Formula  Functional  Remark  Result  experiment
orthorhombic BaZnF4(010) grown on orthorhombic ScAlN2(010) [wurtzite (10-10)]  r2SCAN+rVV10 with HSE06 band edges  -  valence band offset Ev(BaZnF4) − Ev(ScAlN2) -4.64 eV; conduction band offset Ec(BaZnF4) − Ec(ScAlN2) -1.69 eV  -
chalcopyrite CuAlTe2(110) grown on cubic GaSb(110)  r2SCAN+rVV10 with dielectric-dependent hybrid r2SCAN band edges  -  valence band offset Ev(CuAlTe2) − Ev(GaSb) -0.65 eV  -
tetragonal Cu2ZnGeSe4(001) grown on tetragonal PdSe(001)  r2SCAN+rVV10 with HSE06 band edges  -  valence band offset Ev(Cu2ZnGeSe4) − Ev(PdSe) 0.23 eV; conduction band offset Ec(Cu2ZnGeSe4) − Ec(PdSe) 0.12 eV  -
rutile-type CoF2(101) grown on rhombohedral MoS2(0001)  r2SCAN+rVV10 with HSE06 band edges  -  valence band offset Ev(CoF2) − Ev(MoS2) -1.47 eV; conduction band offset Ec(CoF2) − Ec(MoS2) 2.09 eV  -
Cm ScAl3N4(010) [wurtzite (11-20)] on I4/mcm TlSe(110)  r2SCAN+rVV10 with HSE06 band edges  -  valence band offset Ev(ScAl3N4) − Ev(TlSe) -1.61 eV; conduction band offset Ec(ScAl3N4) − Ec(TlSe) 2.91 eV  -
tetragonal RbAlF4(001) grown on monoclinic InTaO4(010)  r2SCAN+rVV10 with HSE06 band edges  -  valence band offset Ev(RbAlF4) − Ev(InTaO4) 0.605 eV; conduction band offset Ec(RbAlF4) − Ec(InTaO4) 4.91 eV  -
tetragonal MgSiAs2(001) grown on tetragonal AlInP2(001) [zincblende (100)], coincidence cell 3  r2SCAN+rVV10  not checked against measurements  valence band offset Ev(MgSiAs2) − Ev(AlInP2) 0.35 eV; conduction band offset Ec(MgSiAs2) − Ec(AlInP2) 0.00 eV  -
orthorhombic Sc2Se3(001) grown on orthorhombic InOF(100)  r2SCAN+rVV10 with HSE06 band edges  -  valence band offset Ev(Sc2Se3) − Ev(InOF) 3.25 eV; conduction band offset Ec(Sc2Se3) − Ec(InOF) 1.36 eV  -
monoclinic ZnAs2(100) grown on orthorhombic Sb2Se3(101)  r2SCAN+rVV10 with HSE06 band edges  -  valence band offset Ev(ZnAs2) − Ev(Sb2Se3) 0.92 eV; conduction band offset Ec(ZnAs2) − Ec(Sb2Se3) 0.46 eV  -
tetragonal MgSiAs2(110) grown on tetragonal ZnGeAs2(110)  r2SCAN+rVV10 with HSE06 band edges  not checked against measurements  valence band offset Ev(MgSiAs2) − Ev(ZnGeAs2) -0.62 eV; conduction band offset Ec(MgSiAs2) − Ec(ZnGeAs2) 0.11 eV  -
trigonal BaMg2P2(0001) grown on tetragonal Ca4As2O(001), coincidence cell 2  r2SCAN+rVV10 with HSE06 band edges  -  valence band offset Ev(BaMg2P2) − Ev(Ca4As2O) -0.252 eV; conduction band offset Ec(BaMg2P2) − Ec(Ca4As2O) -0.355 eV  -
P63/mmc InSe(0001) on P63/mmc MoTe2(0001)  r2SCAN+rVV10 with HSE06 band edges  -  valence band offset Ev(InSe) − Ev(MoTe2) -0.478 eV; conduction band offset Ec(InSe) − Ec(MoTe2) -0.564 eV  -
cuprite Cu2O(110) grown on orthorhombic Ca2Si(011)  r2SCAN+rVV10 with HSE06 band edges  -  valence band offset Ev(Cu2O) − Ev(Ca2Si) -1.42 eV; conduction band offset Ec(Cu2O) − Ec(Ca2Si) -0.141 eV  -
rhombohedral RbTbS2(10-14) grown on cubic InP(110)  r2SCAN+rVV10 with HSE06 band edges  4f levels left out  valence band offset Ev(RbTbS2) − Ev(InP) -0.94 eV; conduction band offset Ec(RbTbS2) − Ec(InP) 0.80 eV  -
orthorhombic GdAlO3(100) grown on bixbyite Gd2O3(110), coincidence cell 2  r2SCAN+rVV10 with HSE06 band edges  4f levels left out  valence band offset Ev(GdAlO3) − Ev(Gd2O3) -0.478 eV; conduction band offset Ec(GdAlO3) − Ec(Gd2O3) 0.967 eV  -
β-SiB3(100) grown on cubic KCl(100)  r2SCAN+rVV10 with HSE06 band edges  -  valence band offset Ev(SiB3) − Ev(KCl) 3.32 eV; conduction band offset Ec(SiB3) − Ec(KCl) -1.08 eV  -
chalcopyrite CaGeN2(110) grown on monoclinic ZrSe3(001)  r2SCAN+rVV10 with HSE06 band edges  -  valence band offset Ev(CaGeN2) − Ev(ZrSe3) 0.255 eV; conduction band offset Ec(CaGeN2) − Ec(ZrSe3) 3.32 eV  -
C2/c Ta2O5(110) on P63mc BeO(10-10)  r2SCAN+rVV10 with HSE06 band edges  -  valence band offset Ev(Ta2O5) − Ev(BeO) 0.38 eV; conduction band offset Ec(Ta2O5) − Ec(BeO) -4.53 eV  -
orthorhombic Tl2BeF4(001) grown on orthorhombic perovskite BaTiO3(010)  r2SCAN+rVV10 with HSE06 band edges  -  valence band offset Ev(Tl2BeF4) − Ev(BaTiO3) -0.47 eV; conduction band offset Ec(Tl2BeF4) − Ec(BaTiO3) 1.08 eV  -
cubic MgS(100) grown on orthorhombic YFeO3(100)  r2SCAN+rVV10 with HSE06 band edges  -  valence band offset Ev(MgS) − Ev(YFeO3) 1.11 eV; conduction band offset Ec(MgS) − Ec(YFeO3) 1.31 eV  -
P63/mmc MoS2(0001) on I4/mmm Sr3Ti2O7(001), fit 2  r2SCAN+rVV10 with HSE06 band edges  -  valence band offset Ev(MoS2) − Ev(Sr3Ti2O7) -0.223 eV; conduction band offset Ec(MoS2) − Ec(Sr3Ti2O7) -2.23 eV  -
cubic ZnS(110) grown on tetragonal CuAlS2(110), coincidence cell 3  r2SCAN+rVV10 with HSE06 band edges  -  valence band offset Ev(ZnS) − Ev(CuAlS2) -0.724 eV; conduction band offset Ec(ZnS) − Ec(CuAlS2) -0.456 eV  -
Pm-3m Ca3PN(110) on Pnma YScO3(001)  r2SCAN+rVV10 with HSE06 band edges  -  valence band offset Ev(Ca3PN) − Ev(YScO3) 4.23 eV; conduction band offset Ec(Ca3PN) − Ec(YScO3) -0.46 eV  -
cubic BaSnO3(100) grown on palmierite-type Ba3V2O8(0001)  r2SCAN+rVV10 with HSE06 band edges  -  valence band offset Ev(BaSnO3) − Ev(Ba3V2O8) 0.902 eV; conduction band offset Ec(BaSnO3) − Ec(Ba3V2O8) -1.86 eV  -
cubic La2O3(110) grown on trigonal BaMg2Bi2(10-11)  r2SCAN+rVV10 with HSE06 band edges  -  valence band offset Ev(La2O3) − Ev(BaMg2Bi2) -3.81 eV; conduction band offset Ec(La2O3) − Ec(BaMg2Bi2) 0.532 eV  -
cubic GaP(110) grown on cubic Si(110)  r2SCAN+rVV10 with HSE06 band edges  -  valence band offset Ev(GaP) − Ev(Si) -0.39 eV; conduction band offset Ec(GaP) − Ec(Si) 0.71 eV  the interface of GaP with Si: conduction band offset = 0.1 eV (in size, film, (111) face, MBE-grown Si/GaP(111) heterojunction, C-V profiling); the interface of Si with GaP: valence band offset = 0.8 eV (Si's edge is the higher, photoemission)
monoclinic Y2Si2O7(010) grown on orthorhombic Au2O3(110)  r2SCAN+rVV10 with HSE06 band edges  -  valence band offset Ev(Y2Si2O7) − Ev(Au2O3) -1.06 eV; conduction band offset Ec(Y2Si2O7) − Ec(Au2O3) 3.06 eV  -
tetragonal Ga2AsP(001) [zincblende (100)] grown on cubic GaP(100), coincidence cell 2  r2SCAN+rVV10 with dielectric-dependent hybrid r2SCAN band edges  not checked against measurements  valence band offset Ev(Ga2AsP) − Ev(GaP) 0.32 eV; conduction band offset Ec(Ga2AsP) − Ec(GaP) -0.14 eV  -
rhombohedral NaLuS2(10-14) grown on tetragonal CuGaSe2(110)  r2SCAN+rVV10 with HSE06 band edges  -  valence band offset Ev(NaLuS2) − Ev(CuGaSe2) -1.36 eV; conduction band offset Ec(NaLuS2) − Ec(CuGaSe2) 0.523 eV  -
Fm-3m LiF(100) on Pnma BeAl2O4(100)  r2SCAN+rVV10 with HSE06 band edges  -  valence band offset Ev(LiF) − Ev(BeAl2O4) -3.16 eV; conduction band offset Ec(LiF) − Ec(BeAl2O4) 0.287 eV  -
cubic SrF2(111) grown on rhombohedral BaSiF6(11-20)  r2SCAN+rVV10 with HSE06 band edges  -  valence band offset Ev(SrF2) − Ev(BaSiF6) 0.779 eV; conduction band offset Ec(SrF2) − Ec(BaSiF6) -0.466 eV  -
cubic ZnTe(110) grown on tetragonal AgInSe2(110)  r2SCAN+rVV10  not checked against measurements  valence band offset Ev(ZnTe) − Ev(AgInSe2) 0.31 eV; conduction band offset Ec(ZnTe) − Ec(AgInSe2) 1.55 eV  -